Crystal & Symmetry & System & Method & Remark & Formation enthalpy [eV per atom] \\
\hline
AuLa₆Te₅ & C2/m, no. 12 & - & r²SCAN+rVV10 & - & -1.68 \\
Ti₄TaC₅ & I4/m, no. 87 & - & LDA & doubtful: it includes the strain energy of another functional's geometry & -0.90 \\
HgYNS & R3̄m, no. 166 & - & optB86b-vdW & doubtful: it includes the strain energy of another functional's geometry & -0.65 \\
Cu₃La₄Sb₈ & I4̄2m, no. 121 & - & r²SCAN+rVV10 & - & -0.89 \\
SnAl₂Na₂S₆ & C2/m, no. 12 & - & r²SCAN & - & -1.15 \\
Cu₃SbTe₄ & Pmm2, no. 25 & Amm2 ordering & HSE & doubtful: it includes the strain energy of another functional's geometry & -0.07 \\
Ni₄CaGeP₂ & P4/mmm, no. 123 & - & HSE & - & -0.62 \\
Zn₃AuPd₂ & P4/mmm, no. 123 & - & revTPSS & doubtful: it includes the strain energy of another functional's geometry & -0.47 \\